We ran PBEsol on Ga4Al4P5As3 (space group Pmm2) (4 GPa) and found that its absorption edge at α = 10 μm⁻¹ is 2.701 eV, its reflectivity R(λ = 589 nm) is 33.22 %, its optical constant n at 589 nm is 3.719, its extinction coefficient k at 589 nm is 0.072, its optical constant n at 193 nm is 1.314 and its extinction coefficient k at 193 nm is 2.875.
We ran evGW@r²SCAN on pyrite TiO2 and found that its absorption edge at α = 10 μm⁻¹ is 3.761 eV, its reflectivity R(λ = 589 nm) is 22.50 %, its optical constant n at 589 nm is 2.805, its extinction coefficient k at 589 nm is 0.000, its optical constant n at 193 nm is 1.959 and its extinction coefficient k at 193 nm is 1.283. When TiO2 (anatase, I41/amd) is measured, the refractive index is 2.49 (at 589 nm, bulk).
When Rb2SnH5F (space group I4mm) (+2.25% uniaxial strain along [100], other dimensions held) is calculated with PBEsol, the absorption edge at α = 10 μm⁻¹ is 4.358 eV, the reflectivity R(λ = 589 nm) is 9.443 %, the optical constant n at 589 nm is 1.887, the extinction coefficient k at 589 nm is 0.000, the optical constant n at 193 nm is 1.894 and the extinction coefficient k at 193 nm is 1.316.
We ran r²SCAN+D3(BJ) on SeO2 (space group Pmc21) (-0.75% biaxial strain in the (100) plane) and found that its absorption edge at α = 10 μm⁻¹ is 4.454 eV, its reflectivity R(λ = 589 nm) is 13.82 %, its optical constant n at 589 nm is 2.184, its extinction coefficient k at 589 nm is 0.000, its optical constant n at 193 nm is 2.284 and its extinction coefficient k at 193 nm is 1.377. In the lab, unstrained SeO2 (P42/mbc) shows a refractive index of 1.76 (at 589 nm).
We ran HSE06 on AgBC4N4 (space group P-43m) (+1.6% biaxial strain in the (001) plane, other dimensions held) and found that its absorption edge at α = 10 μm⁻¹ is 6.228 eV, its reflectivity R(λ = 589 nm) is 4.384 %, its optical constant n at 589 nm is 1.530, its extinction coefficient k at 589 nm is 0.000, its optical constant n at 193 nm is 1.966 and its extinction coefficient k at 193 nm is 0.415.
When Mg2Hg2Zn3CdS8 (space group Pm) is calculated with optPBE-vdW, the absorption edge at α = 10 μm⁻¹ is 2.805 eV, the reflectivity R(λ = 589 nm) is 21.09 %, the optical constant n at 589 nm is 2.667, the extinction coefficient k at 589 nm is 0.268, the optical constant n at 193 nm is 2.462 and the extinction coefficient k at 193 nm is 1.756.
We ran PBEsol on Cu2ZnSiS4 (space group Pmn21) (under uniaxial strain of -0.75% in the [001] direction) and found that its absorption edge at α = 10 μm⁻¹ is 2.842 eV, its reflectivity R(λ = 589 nm) is 27.30 %, its optical constant n at 589 nm is 3.184, its extinction coefficient k at 589 nm is 0.108, its optical constant n at 193 nm is 2.480 and its extinction coefficient k at 193 nm is 1.812.
We ran HSE06 on Cu2AlBS4 (space group Aem2) and found that its absorption edge at α = 10 μm⁻¹ is 3.603 eV, its reflectivity R(λ = 589 nm) is 19.69 %, its optical constant n at 589 nm is 2.595, its extinction coefficient k at 589 nm is 0.001, its optical constant n at 193 nm is 2.546 and its extinction coefficient k at 193 nm is 1.148.